TiNbPt6 intermetallic (space group P4/mmm) / r2SCAN+SOC / μ_orb of Nb (spins ∥ c) -0.012 μB
cubic spinel CdCr2O4 / r2SCAN+SOC / chromium orbital moment m_orb for S ∥ a -0.026 μB
Ta2Mn3Ir intermetallic (space group R-3m) / r2SCAN+SOC / manganese orbital moment m_orb for S ∥ a 0.030 μB
iron tungsten silicide Fe2WSi (space group P4/mmm) / r2SCAN+SOC / μ_orb of Fe (spins ∥ c) 0.092 μB / iron orbital moment m_orb for S ∥ a 0.077 μB
lanthanum cobalt nickel phosphide La2CoNi3P4 (space group P-4m2) / r2SCAN+SOC / μ_orb of Co (spins ∥ c) 0.060 μB / cobalt orbital moment m_orb for S ∥ a 0.046 μB
TiMnRuRh intermetallic (space group F-43m) / r2SCAN+SOC / m_orb(Ti) for M ∥ [1 −1 1] -0.004 μB / m_orb(Ti) for M ∥ [110] -0.001 μB
barium lanthanum nickel sulfide BaLaNiS3 (space group Cmcm) / r2SCAN+SOC / nickel orbital moment m_orb for S ∥ a 0.046 μB / orbital moment per Ni atom for M ∥ [−0.01 −0.03 1] 0.053 μB
Hf2CoZn (space group P4/mmm) / r2SCAN+SOC / μ_orb of Co (spins ∥ c) 0.074 μB / cobalt orbital moment m_orb for S ∥ a 0.072 μB
manganese oxide MnO2 (space group I4/m) / r2SCAN+SOC / manganese orbital moment m_orb for S ∥ a -0.015 μB
ScMgFe4 (space group F-43m) / r2SCAN+SOC / scandium orbital moment m_orb for S ∥ a -0.003 μB / iron orbital moment m_orb for S ∥ a 0.039 μB
TaFe2Pd8 (space group C2/m) / r2SCAN+SOC / μ_orb of Ta (spins ∥ b) -0.016 μB
NiRhCu2 (space group P4mm) / r2SCAN+SOC / μ_orb of Ni (spins ∥ c) 0.055 μB / nickel orbital moment m_orb for S ∥ a 0.040 μB
manganese indium fluoride MnInF6 (space group P-1) / r2SCAN+SOC / orbital moment per Mn atom for M ∥ [1 −0.72 −0.47] -0.030 μB